Simulation summary

| compound | space group | system | method | remark | result |
|---|---|---|---|---|---|
| Sr$_{3}$Ca$_{5}$Mn$_{7}$TiO$_{24}$ | #8 | - | r2SCAN+U | - | V/N 10.7 Å³/atom |
| Ge$_{4}$S$_{2}$SeTe | #8 | - | MACE-MPA-0 (machine-learned potential) | - | formation enthalpy -0.17 eV per atom |
| spinel LiTi2O4 | Fd-3m | - | revPBE+D3 | - | formation enthalpy -2.80 eV per atom |
| BaMo$_{2}$O$_{2}$(P$_{2}$O$_{7}$)$_{2}$ | #14 | - | r2SCAN+U | - | average self-force constant of Ba 77 N/m; average self-force constant of Mo 649 N/m; average self-force constant of P 1008 N/m; average self-force constant of O 362 N/m |
| Sr5MgS6 | C2/m | - | SevenNet-0 (machine-learned potential) | - | lowest zone-centre optic mode frequency (negative when imaginary) -76.12 cm-1 |
| MgAl$_{6}$SiAs$_{8}$ | #113 | - | HSE06 | - | computed band-gap energy (incl. SOC) 1.95 eV |
| Cu$_{2}$MgS$_{2}$ | #164 | hole transport | HSE06+SOC | - | max. power factor/τ (T = 300 K) 12 ×10¹⁰ W/(m K² s); max. power factor/τ (T = 600 K) 32 ×10¹⁰ W/(m K² s); max. power factor/τ (T = 900 K) 66 ×10¹⁰ W/(m K² s) |
| Ru3Sn7 | Im-3m | at 300 K | r²SCAN | - | frequency at 50% cumulative lattice thermal conductivity 41 cm-1; frequency at 90% cumulative lattice thermal conductivity 94 cm-1 |
| Sr$_{3}$P$_{3}$N$_{7}$ | #13 | - | r2SCAN+SOC | - | spin splitting of the valence band 0.00 meV; spin-splitting parameter α of the valence band 0.00 eV Å; conduction band spin-splitting energy 0.00 meV; CB spin-splitting coefficient α 0.00 eV Å |
| AuTe2S | P-1 | - | r2SCAN+rVV10 | - | V/N 26.7 Å³/atom |
| Zr$_{2}$PdGe$_{2}$ | #127 | - | r²SCAN | - | unsigned quadrupole coupling constant (QCC) of Pd 81.2 MHz; highest zero-field quadrupole resonance frequency of the Pd nuclei 24.4 MHz; EFG V$_{zz}$ (Ge) -7.86 ×10²¹ V/m²; asymmetry parameter η of the Ge EFG tensor 0.64; unsigned quadrupole coupling constant (QCC) of Ge 37.3 MHz; highest zero-field quadrupole resonance frequency of the Ge nuclei 6.00 MHz |
| Sr$_{2}$InSi | #38 | - | GGA-PBEsol | - | compression modulus 38 GPa |
| TiFePt$_{2}$ | #139 | - | r²SCAN | - | maximum local magnetic moment 3.05 μB; μ_0M_s 0.54 T; spin polarization ratio at the Fermi energy (absolute value) 19 %; energetic preference for ferromagnetism over the lowest-lying alternative ordering 104 meV per magnetic atom |
| K3BP2 | C2/c | - | r2SCAN+rVV10 and r2SCAN | - | Fröhlich coupling constant α for electrons 2.72; electron polaron binding energy E$_{p}$ 70 meV; polaron-renormalized electron effective mass 1.3 m_e; hole–LO-phonon Fröhlich coupling α$_{h}$ 3.57; hole-polaron binding energy E$_{b}$ 93 meV; hole effective mass including the polaron correction 3.0 m_e |
| NiRu3Rh2 | P-1 | - | r²SCAN | - | mean Bader basin volume V$_{Bader}$ of Ni 10.6 Å3; mean Bader basin volume V$_{Bader}$ of Ru 13.5 Å3; mean Bader basin volume V$_{Bader}$ of Rh 13.8 Å3 |
| TaN(10$\bar{1}$0) (P$\bar{6}$m2)/Lu$_{2}$O$_{3}$(110) stack | - | - | r2SCAN+rVV10 | this method failed a lab check: work of separation | work of separation 1.48 J m-2 |
| Au$_{5}$Zn$_{3}$In | #193 | - | r²SCAN | - | hyperbolic bandwidth 0.00 eV; absorptive part ε$_{2}$ of the interband dielectric function averaged from 800 to 2500 nm 59 |
| Lu2WO6 | P212121 | - | r²SCAN | - | formation enthalpy -3.26 eV per atom |
| Ca5Pt2Sn | I4/mcm | - | r²SCAN | - | resistivity–mean free path product along the worst axis 38.9 ×10⁻¹⁶ Ω m² |
| PdPtIn$_{2}$ | #225 | - | r²SCAN | - | optical absorption per unit volume of a small spherical particle in water between 400 and 700 nm 27 μm²/μm³; optical absorption per unit volume of a small spherical particle in water between 700 and 1350 nm 3.5 μm²/μm³ |
| Cu$_{2}$SiSe$_{3}$ | #9 | - | r²SCAN | - | electron effective mass along a direction 9° from [001] 0.11 m_e; electron m* (∥ b) 0.17 m_e; effective electron mass at 9° to the a* axis 0.17 m_e |
| La$_{6}$Ge$_{2}$SiSe$_{3}$ | #12 | - | r2SCAN+rVV10 | - | La 5d partial density of states at the Fermi level per eV per La atom 0.12; La 4f partial density of states at the Fermi level per eV per La atom 0.031; Ge 4s partial density of states at the Fermi level per eV per Ge atom 0.00; Ge 4p partial density of states at the Fermi level per eV per Ge atom 0.27; Si 3p partial density of states at the Fermi level per eV per Si atom 0.24; Se 4p partial density of states at the Fermi level per eV per Se atom 0.043 |
| HfPd$_{8}$Zn$_{2}$ | #12 | - | r²SCAN | - | bare plasma frequency ω$_{pl}$ 3.33 eV; Fermi-surface rms average of v$_{F}$ 3.32 ×10⁵ m/s; ρλ 18.4 ×10⁻¹⁶ Ω m²; smallest principal plasma frequency 2.75 eV; ħω_p (max) 3.99 eV; resistivity × MFP along the best axis 15.5 ×10⁻¹⁶ Ω m² |
| ScSbSe$_{2}$Te | #8 | - | r2SCAN+D3(BJ) | - | direction-averaged hole mass m$_{h}$ (harmonic mean) 0.392 m_e |